Within r²SCAN+U, BaNiInO4 (space group P-1) is found to have a mass per unit volume of 6.56 g/cc and a formation energy with respect to competing phases of 165 meV/atom. Within r2SCAN, the Fe(2p) photoemission peak of Fe<sub>8</sub>As (space group I4/mmm, #139) (reference: LaFePO, in space group 129) is found to have a binding energy relative to the Fermi level of 707.19 eV, a binding energy shift ΔE<sub>B</sub> of 0.39 eV, an initial-state BE shift of 0.20 eV and a final-state relaxation component of ΔBE of 0.18 eV. Within r²SCAN+rVV10, Ta<sub>3</sub>PoI<sub>7</sub> (space group P3m1, #156) is found to have a tantalum electric field gradient (V<sub>zz</sub>) of -17.1 ×10²¹ V/m², a tantalum electric field gradient (EFG) asymmetry parameter of 0.13, a magnitude of C<sub>Q</sub>(Ta) of 1307 MHz, a highest Ta NQR frequency of 280 MHz, a polonium electric field gradient (V<sub>zz</sub>) of 8.86 ×10²¹ V/m² and a polonium electric field gradient (EFG) asymmetry parameter of 0.00. AlIn<sub>5</sub>Ca (space group P4/mmm, #123) was studied in r2SCAN, where its ⟨q<sub>Bader</sub>⟩(Ca) equals 1.32 e, its ⟨q<sub>Bader</sub>⟩(In) equals -0.36 e and its ⟨q<sub>Bader</sub>⟩(Al) equals 0.46 e. Cr<sub>3</sub>Na<sub>2</sub>Cl<sub>8</sub> (space group C2/m, #12) was studied in r²SCAN+U+rVV10, where its E_above_hull equals 19 meV/atom and its mass per unit volume equals 2.65 g/cc. CrRbH<sub>2</sub>F<sub>6</sub> (space group C2/c, #15) was studied in HSE06, where its calculated minimum direct energy gap equals 5.41 eV. C<sub>15</sub>H<sub>15</sub>NO<sub>6</sub>S (space group P-1, #2) was studied in r²SCAN+rVV10 shifted to the HSE06 gap, where its refractive index n at 57° from [100] (λ = 589 nm) equals 1.53, its n (λ = 589 nm, E at 27° to b) equals 1.83 and its refractive index n at 45° from [100] (λ = 589 nm) equals 2.16. RhNi<sub>2</sub>CoLa<sub>8</sub> (space group P2/m, #10) was studied in r2SCAN (remark: elastically unstable), where its C<sub>11</sub> equals 25.9 GPa, its C<sub>12</sub> equals 33.5 GPa, its C<sub>13</sub> equals 17.2 GPa, its C<sub>22</sub> equals 61.9 GPa, its C<sub>23</sub> equals 32.0 GPa and its C<sub>33</sub> equals 69.2 GPa. PuOBr<sub>2</sub> (space group Immm, #71) was studied in r²SCAN+rVV10, where its m<sub>h</sub>* (∥ layers) equals 2.4 m_e, its DOS effective mass m*<sub>DOS</sub> (holes) equals 10 m_e, its effective density of states at the valence band edge at 300 K equals 7.9e+20 cm^-3, its valence-band separation E<sub>v1</sub> − E<sub>v2</sub> within the VBM spin channel equals 0.00 eV and its ΔE to VB top of opposite spin equals 0.89 eV. cubic rubidium tetrahydridoborate (space group F-43m, #216) was studied in r2SCAN, where its rubidium electric field gradient (V<sub>zz</sub>) equals 0.00 ×10²¹ V/m², its boron electric field gradient (V<sub>zz</sub>) equals 0.00 ×10²¹ V/m², its hydrogen electric field gradient (V<sub>zz</sub>) equals 1.79 ×10²¹ V/m², its hydrogen electric field gradient (EFG) asymmetry parameter equals 0.00, its magnitude of C<sub>Q</sub>(H) equals 0.123 MHz and its highest H NQR frequency equals 0.093 MHz. MoMn<sub>3</sub> (space group Immm, #71) (biaxial ε<sub>∥</sub> = -0.8%, (001) plane) was studied in PBEsol, where its lowest Γ-point phonon frequency excluding acoustic modes (imaginary reported as negative) equals 144.8 cm^-1. Ba2BiPaS6 (space group C2/m) was studied in r²SCAN+rVV10, where its heat of formation equals -1.78 eV per atom. Within r2SCAN, alpha-manganese monosulfide is found to have an α<sub>V</sub>/3 at 300 K (r2SCAN, full QHA) of 15.7 ×10⁻⁶ K⁻¹ and a percentage of the positive CTE contribution offset by negative-Grüneisen modes at 300 K (r2SCAN) of 0.00 %. Ga<sub>4</sub>PdSr (space group Pmma, #51) was studied in r2SCAN, where its small-sphere absorption in water over the 400–700 nm range equals 12 μm²/μm³ and its small-sphere absorption in water over the 700–1350 nm range equals 3.9 μm²/μm³. MnRaPoO<sub>6</sub> (space group P312, #149) was studied in r2SCAN, where its abs(m<sub>spin</sub>) on Mn (SOC) equals 2.46 μ_B. Within r2SCAN, Sn<sub>5</sub>Al<sub>4</sub>Li<sub>9</sub> (space group P-3m1, #164) is found to have a small-sphere absorption in water over the 400–700 nm range of 8.7 μm²/μm³ and a small-sphere absorption in water over the 700–1350 nm range of 5.0 μm²/μm³. Within r2SCAN, PdPtF5 (space group C2/c) (remark: has imaginary modes) is found to have a minimum phonon frequency (negative if imaginary) of -255 cm^-1. ordered Sn<sub>0.6</sub>Ge<sub>0.4</sub> (space group Cm, #8) (+1.2% [100]/[010] shear strain) was studied in r2SCAN, where its N(E) within ~0.2 eV of E<sub>F</sub> equals 0.396 states/eV per atom, its strain energy per atom equals 0.432 meV/atom and its τ<sub>shear</sub> equals 0.425 GPa. Within r²SCANh, K2SnH6 (space group P-3m1) is found to have a volume per atom of 14.2 Å³/atom. Within r2SCAN, Ti<sub>2</sub>MnNa<sub>2</sub>Se<sub>6</sub> (space group C2/m, #12) is found to have a total magnetic moment per atom of 0.45 Bohr magnetons per atom. Within r2SCAN, GaFe<sub>8</sub>Nb<sub>3</sub> (space group P3m1, #156) is found to have an unscreened plasma frequency of 2.04 eV, a r.m.s. Fermi speed of 1.68 ×10⁵ m/s, a ρ<sub>0</sub> × λ of 22.1 ×10⁻¹⁶ Ω m² and a spin polarization P of the electric current of -27 %. Ni<sub>2</sub>Sc<sub>13</sub> (space group P-1, #2) was studied in r2SCAN, where its heat of formation equals -0.05 eV per atom. BiBa<sub>6</sub>B<sub>3</sub>S<sub>12</sub> (space group P2<sub>1</sub>/c, #14) was studied in HSE06+D3, where its heat of formation equals -1.66 eV per atom. Within Boltzmann equation in r²SCAN, with Ga's mass set to 54.9, wolframite-type gallium orthotantalate (temperature: 300, mass of: Ga, mass: 54.9) is found to have a relative coherence contribution to the lattice thermal conductivity at 300 K (BTE, r2SCAN, one element's mass changed) of 4.71 %, a relative weight of four-phonon processes in the scattering of heat-conducting phonons at 300 K after changing the mass of one atomic species (r2SCAN Boltzmann transport) of 3.5 %, a mean free path Λ<sub>50</sub> at which the normalized cumulative κ<sub>lat</sub> reaches 0.5 (r²SCAN BTE, one element's mass modified, T = 300 K) of 40.4 nm, a lattice thermal conductivity along the a axis at 300 K from the Boltzmann transport equation in r2SCAN with the atomic mass of one element changed of 10.25 W m⁻¹ K⁻¹, a κ<sub>L</sub> along b at 300 K (r2SCAN, phonon BTE, modified mass for one element) of 6.84 W m⁻¹ K⁻¹ and a lattice thermal conductivity along the c axis at 300 K (BTE, r2SCAN, one element's mass modified) of 11.56 W m⁻¹ K⁻¹.